Simulation summary

Hf2MnFe3 (P6_3/mmc)
functional: r²SCAN
unit cell volume (Z = 2): 175.9 Å³

AuPt (P-6m2)
functional: PET-OMAD-S (machine-learned potential)
unit cell volume: 39.03 Å³
number of formula units Z: 1

MgSbS2Cl (C2/m)
functional: r²SCAN+rVV10
unit cell volume (Z = 4): 445.6 Å³

PdTe5 (P2/m)
functional: r²SCAN+rVV10
unit cell volume (6 atoms): 171.9 Å³

MgCd3STe3 (P3m1)
functional: PET-OMat-S (machine-learned potential)
unit cell volume: 263.2 Å³
number of formula units Z: 1
volume per atom: 32.90 Å³

Hg5Se4Te (I-4m2)
functional: optB88-vdW
unit cell volume: 648.4 Å³
number of formula units Z: 2

bromine pentafluoride (BrF5) (Cmc2_1)
functional: r²SCAN+rVV10
unit cell volume: 342.7 Å³
number of atoms in the cell: 24

ScBr2I (P6_3/mmc)
functional: GGA-PBEsol
unit cell volume: 246.0 Å³
number of atoms in the cell: 8

Hf4Si3AsTe4 (Pmm2)
functional: r²SCAN
unit cell volume (Z = 1): 281.0 Å³
volume per atom: 23.42 Å³

ordered PdAl0.75Ga0.25 (R3)
functional: GGA-PBE
unit cell volume (hexagonal axes): 356.6 Å³
number of atoms in the cell: 24

Sc2Al2AsS3 (Imm2)
functional: r²SCAN
unit cell volume: 292.6 Å³
number of formula units Z: 2
volume per atom: 18.29 Å³

Cs2HgTe2 (I4/mmm)
functional: PBEsol+D3(BJ)
unit cell volume: 501.2 Å³
number of formula units Z: 2